With r²SCAN, we obtain for cubic Pt3Pb7 intermetallic (Im-3m) a conventional cell volume (40 atoms) of 1021 Å³.